Calculated properties

compound; space group; system; method; remark; result
Sc3C2; P-3m1; neutral Sc vacancy (3-fold site), 35-atom cell; r2SCAN; -; density of states within about 0.4 eV of the Fermi energy 0.401 states/eV per atom
TaNbS4; P-3m1; -1% biaxial strain in the (0001) plane; HSE06+D3(BJ); -; "density of states within about 0.4 eV of the Fermi energy 0.546 states/eV per atom; strain-induced change in total energy 3.426 meV atom⁻¹; mean in-plane stress σ∥ (positive = tensile) -3.046 GPa"
Ca2Pd3AuSi4; P-4m2; neutral Pd vacancy (site 1 of 3), 40-atom cell; HSE06; -; density of states within about 0.4 eV of the Fermi energy 0.377 states/eV per atom
cubic Ti2C (dititanium carbide); Fd-3m, no. 227; barium incorporated on the titanium sublattice (Ba_{Ti}), 12.5% Ba substitution; OFR2; -; density of states within about 0.4 eV of the Fermi energy 0.687 states/eV per atom
orthorhombic ordered Hf0.125Ti0.875N; Cmmm, no. 65; -; SOGGA; -; density of states within about 0.4 eV of the Fermi energy 0.418 states/eV per atom
rhombohedral Cr9 Ta4; R-3m, no. 166; -; r2SCAN+rVV10; -; density of states within about 0.4 eV of the Fermi energy 0.798 states/eV per atom
Ir2Rh; Immm; Fe substituting for Rh, 1 in 9; r2SCAN; -; "density of states within about 0.4 eV of the Fermi energy 0.964 states/eV per atom; spin polarization near the Fermi level 5.66 %; largest local magnetic moment (spin contribution) 3.166 Bohr magnetons"
monoclinic N2 Ti3 Zn2 Zr1; Pm, no. 6; -; optPBE-vdW; -; "density of states within about 0.4 eV of the Fermi energy 0.589 states/eV per atom; mixing energy relative to Ti2ZnN and Zr2ZnN in the R-3m structure 20.50 meV atom⁻¹"
MgTl2HfTe4; P42/mcm; -; LDA; -; density of states within about 0.4 eV of the Fermi energy 0.300 states/eV per atom
Zr3Ni4Ge4; Immm; -1.2% biaxial strain in the (001) plane; r2SCAN; -; "density of states within about 0.4 eV of the Fermi energy 0.406 states/eV per atom; strain-induced change in total energy 4.883 meV atom⁻¹; mean in-plane stress σ∥ (positive = tensile) -4.207 GPa"
Fe7PdB4; Immm; close pair; PBEsol; -; "density of states within about 0.4 eV of the Fermi energy 0.793 states/eV per atom; spin polarization near the Fermi level -20.73 %; total magnetization of the cell 25.47 Bohr magnetons; largest local magnetic moment (spin contribution) 2.085 Bohr magnetons; pair interaction energy E_int (negative values indicate attraction) 0.014 eV"
orthorhombic Co3 Cu1; Pmmn, no. 59; -; r2SCAN; -; "density of states within about 0.4 eV of the Fermi energy 0.697 states/eV per atom; spin polarization near the Fermi level -61.81 %; largest local magnetic moment (spin contribution) 1.876 Bohr magnetons"
WC-type vanadium mononitride; P-6m2, no. 187; -; TM; -; density of states within about 0.4 eV of the Fermi energy 0.210 states/eV per atom
Ba2AuAgAs2; Amm2; -; PBEsol; -; "density of states within about 0.4 eV of the Fermi energy 0.136 states/eV per atom; highest phonon frequency at q = 0 for the cell used in the calculation 185.8 cm^-1"
monoclinic C1 Ge4 Si9; Cm, no. 8; -; AM05; -; density of states within about 0.4 eV of the Fermi energy 0.080 states/eV per atom
tetragonal Al3 Cr1 Ni2; P4/mmm, no. 123; -1% equibiaxial strain in (001); r2SCAN; not the ground state; "density of states within about 0.4 eV of the Fermi energy 0.489 states/eV per atom; largest local magnetic moment (spin contribution) 2.757 Bohr magnetons; strain-induced change in total energy 1.097 meV atom⁻¹; mean in-plane stress σ∥ (positive = tensile) -1.713 GPa"
tetragonal Al3 Ga1 Pt4 Sr2; P-4m2, no. 115; -; WC; -; density of states within about 0.4 eV of the Fermi energy 0.479 states/eV per atom
tetragonal As1 Mg1 Pt5; P4/mmm, no. 123; silicon incorporated on the arsenic sublattice (Si_{As}), sublattice concentration 1/4; r2SCAN; -; density of states within about 0.4 eV of the Fermi energy 0.455 states/eV per atom
tetragonal Ba1 Se2 Te1; P4mm, no. 99; -; mBEEF; -; density of states within about 0.4 eV of the Fermi energy 0.197 states/eV per atom
Heusler ZrRu2Sn; -; aluminum incorporated on the tin sublattice (Al_{Sn}), sublattice concentration 1/8; PBEsol; -; density of states within about 0.4 eV of the Fermi energy 0.327 states/eV per atom
monoclinic Al6 Co3 Rh1 Ru2; Pm, no. 6; neutral missing cobalt atom (v_{Co}) (site 2 of 3), supercell of 36 atoms; HSE06; -; density of states within about 0.4 eV of the Fermi energy 0.190 states/eV per atom
tetragonal Ca1 Mg1 Y2; P4mm, no. 99; cadmium incorporated on the calcium sublattice (Cd_{Ca}), sublattice concentration 1/8; r2SCAN; -; density of states within about 0.4 eV of the Fermi energy 1.199 states/eV per atom
tetragonal Sc2 Y1 Zn1; P4/mmm, no. 123; -; HSE06; -; density of states within about 0.4 eV of the Fermi energy 0.865 states/eV per atom
monoclinic Al6 Ni1 Ti1; C2/m, no. 12; ordered C2/m structure with 83% unlike-atom pairs; r2SCAN; -; "density of states within about 0.4 eV of the Fermi energy 0.408 states/eV per atom; ΔE relative to the C2/m ordered structure (50% unlike pairs) 5.534 meV atom⁻¹"
hexagonal Au1 Si1 Sr1; P6_3/mmc, no. 194; neutral missing gold atom (v_{Au}), supercell of 24 atoms; r2SCAN; -; density of states within about 0.4 eV of the Fermi energy 0.592 states/eV per atom
monoclinic As (arsenic); C2/m, no. 12; -; HSE06+D3(BJ); -; "density of states within about 0.4 eV of the Fermi energy 0.071 states/eV per atom; highest phonon frequency at q = 0 for the cell used in the calculation 264.6 cm^-1"
SrZn2GaGe; Fmm2; -; r2SCAN; -; density of states within about 0.4 eV of the Fermi energy 0.223 states/eV per atom
orthorhombic Al2 As3 In2 N1; Amm2, no. 38; -; PBEsol; -; density of states within about 0.4 eV of the Fermi energy 0.172 states/eV per atom
orthorhombic Co1 Ni3 Si8; Fmmm, no. 69; neutral cobalt-on-silicon antisite (Co_{Si}), supercell of 24 atoms; r2SCAN; -; "density of states within about 0.4 eV of the Fermi energy 0.257 states/eV per atom; spin polarization near the Fermi level -14.35 %; total magnetization of the cell 2.227 Bohr magnetons; largest local magnetic moment (spin contribution) 1.763 Bohr magnetons"
tetragonal Al1 In1 Sc1 Zr1; I4/mmm, no. 139; -; TPSS; -; density of states within about 0.4 eV of the Fermi energy 0.803 states/eV per atom
monoclinic Fe1 Hf5 Sb2; C2/c, no. 15; -; N12; -; density of states within about 0.4 eV of the Fermi energy 0.992 states/eV per atom
tetragonal Al4 Fe3; I4/mmm, no. 139; osmium incorporated on the iron sublattice (Os_{Fe}) (9-fold site), sublattice concentration 1/15; PBEsol; -; "density of states within about 0.4 eV of the Fermi energy 0.493 states/eV per atom; spin polarization near the Fermi level 13.14 %; total magnetization of the cell 14.79 Bohr magnetons; largest local magnetic moment (spin contribution) 1.934 Bohr magnetons"